| formula | symmetry | functional | remark | result |
|---|---|---|---|---|
| Lu2YC | Immm, No. 71 | r²SCAN+D4 | - | volume of the unit cell 189.5 Å³; number of atoms in the cell 8 |
| Sc6TeO12 | R-3, No. 148 | DFT (r2SCAN) | - | volume of the unit cell (hexagonal axes) 837.9 Å³; number of formula units Z 3 |
| CaScAu2Pb2 | P-3m1, No. 164 | DFT-PBEsol | doubtful: it relaxed to a cell whose proportions differ from the given one's by over 8% | volume of the unit cell 139.8 Å³; number of formula units Z 1; volume per atom 23.30 Å³ |
| La2GaSi2 | P4/mbm | optPBE-vdW | - | volume of the unit cell (Z = 2) 249.1 Å³ |
| ScTaO4 | P-4m2 | DFT-PBE | - | volume of the unit cell (6 atoms) 64.92 Å³ |
| Be2CuScTe4 | Aem2 | DFT-PBEsol | - | volume of the unit cell (32 atoms) 820.5 Å³; volume per atom 25.64 Å³ |
| ScNi4P2 | P42/mnm | DFT (r2SCAN) | - | volume of the unit cell (Z = 2) 167.9 Å³; volume per atom 11.99 Å³ |
| TiTa3Si2 | Fmm2, No. 42 | PET-OMat-S (machine-learned potential) | - | volume of the unit cell 384.2 Å³; number of atoms in the cell 24 |
| PbSnSTe | R3m, No. 160 | DFT (r2SCAN) | - | volume of the unit cell (hexagonal axes) 703.8 Å³; number of formula units Z 6 |
| Y4Sb2S3 | P-43m, No. 215 | DFT (r2SCAN) | - | volume of the unit cell (9 atoms) 306.3 Å³ |
| ZrNbP | P6_3mc, No. 186 | DFT (r2SCAN) | - | volume of the unit cell 114.7 Å³; number of atoms in the cell 6; volume per atom 19.11 Å³ |
| BaSnS2 | P21/c | DFT (r2SCAN) | - | volume of the unit cell 473.2 Å³; number of formula units Z 4 |
| Pb3STe2 | Fmmm, No. 69 | MACE-MPA-0 (machine-learned potential) | - | volume of the unit cell (24 atoms) 787.1 Å³ |
| CsAcTe2 | P6_3/mmc, No. 194 | DFT (r2SCAN) | - | volume of the unit cell (8 atoms) 373.2 Å³ |
| Sn2GeS3 | P-3m1, No. 164 | DFT-PBEsol | - | volume of the unit cell 132.0 Å³; number of atoms in the cell 6 |
| CaRu2B2 | C2/c | DFT (r2SCAN) | - | volume of the unit cell 281.6 Å³; number of atoms in the cell 20; volume per atom 14.08 Å³ |
| SnSSe | I2_12_12_1, No. 24 | PET-OMAD-S (machine-learned potential) | - | volume of the unit cell 345.3 Å³; number of formula units Z 4 |
| ordered Ga0.5Al0.5N | P3m1, No. 156 | PET-OMAD-S (machine-learned potential) | - | volume of the unit cell (4 atoms) 43.72 Å³; volume per atom 10.93 Å³ |
| HgAlGa3Sb4Te | Pm, No. 6 | hybrid DFT (HSE06) | - | volume of the unit cell 602.5 Å³; number of formula units Z 2 |
| ScNi2Cu4 | I4/mmm | DFT (r2SCAN) | - | volume of the unit cell (Z = 2) 175.7 Å³ |
| titania(B) | - | hybrid DFT (HSE06) | - | volume of the unit cell 282.7 Å³; number of formula units Z 8 |
| CuAu-I ordered In0.5Ga0.5As | P-4m2, No. 115 | DFT-PBE | - | volume of the unit cell (4 atoms) 106.6 Å³; volume per atom 26.64 Å³ |
| Hf2Zr2O | P4/mmm, No. 123 | DFT (r2SCAN) | - | volume of the unit cell 92.30 Å³; number of atoms in the cell 5; volume per atom 18.46 Å³ |
| Mg2Ir3Si | P63/mmc | DFT (r2SCAN) | - | volume of the unit cell (Z = 2) 184.2 Å³; volume per atom 15.35 Å³ |
| Au6Cr2O8BrCl | P4mm, No. 99 | DFT (LDA) | - | volume of the unit cell 305.1 Å³; number of formula units Z 1 |
| LaTiSi | I41md | DFT-PBE | - | volume of the unit cell 293.2 Å³; number of atoms in the cell 12 |
| Mg2BeBN3 | P6_3/mmc, No. 194 | DFT-PBEsol | - | volume of the unit cell 150.6 Å³; number of atoms in the cell 14 |
| C7H5BrO2 | P21 | r²SCAN+D3(BJ) | - | volume of the unit cell 324.8 Å³; number of formula units Z 2; volume per atom 10.83 Å³ |
| MgPtIn | F-43m | DFT (r2SCAN) | - | volume of the unit cell 251.9 Å³; number of atoms in the cell 12 |
| Y8Ir6CuAu | I4/mmm, No. 139 | DFT (r2SCAN) | - | volume of the unit cell 656.2 Å³; number of atoms in the cell 32 |
| niobia | Pmmn, No. 59 | MACE-MPA-0+D3(BJ) (machine-learned potential) | - | volume of the unit cell 202.9 Å³; number of atoms in the cell 14; volume per atom 14.49 Å³ |
| HfPd4Sn3 | R-3m, No. 166 | WC | - | volume of the unit cell (hexagonal axes, 24 atoms) 436.0 Å³; volume per atom 18.17 Å³ |